| crystal | method | result |
|---|---|---|
| rutile RuO2 | PET-OMAD-S (machine-learned potential) | cell volume V (6 atoms) 61.75 Å³ |
| rutile HfO2 | CHGNet 0.3.0 (machine-learned potential) | unit cell volume 76.33 Å³; number of atoms in the cell 6 |